Calculated properties

Calculations on BaCuCl (P4/nmm, No. 129) with r²SCAN yield a net magnetic moment μ of 0.00 μB/atom.